Calculated properties

* VB2/ZnS(110) Schottky contact: r2SCAN with HSE06 band edges (remark: this method failed its lab check) Schottky barrier Φn 1.52 eV, Schottky barrier Φp 1.84 eV